Calculated properties

compound, space group, method, Ti 3d PDOS at E_F (states/eV/Ti atom), Al 3p PDOS at E_F (states/eV/Al atom), Si 3p PDOS at E_F (states/eV/Si atom)
Al3SiTi12, Pmmm, DFT (r2SCAN), 1.15, 0.29, 0.16